Simulation summary

Compound  Symmetry  Functional  Result
Ta3CaON5  P1  r2SCAN  cell volume (10 atoms) 121.8 Å³; volume per atom 12.18 Å³
SrTl2P2  C2/m  r2SCAN  unit-cell volume 279.1 Å³; number of atoms in the cell 10; volume per atom 27.91 Å³
MoSnO5  Pbcn  r²SCAN+rVV10  cell volume 678.2 Å³; number of atoms in the cell 56
SnScBa  P4/nmm  MACE-MPA-0 (machine-learned potential)  volume of the conventional unit cell (Z = 2) 208.7 Å³; volume per atom 34.79 Å³
ZnAlInO4  R3m  SevenNet-l3i5 (machine-learned potential)  volume of the conventional unit cell (hexagonal axes, Z = 3) 244.2 Å³
Ag2CdSnS2Se2  Fmm2  PBEsol  unit-cell volume 812.6 Å³; number of atoms in the cell 32
CoAgK2Cl6  P-3m1  PBEsol  unit cell volume (Z = 1) 255.9 Å³
strontium yttrium oxide  Pnma  r2SCAN  volume of the conventional unit cell (Z = 4) 409.4 Å³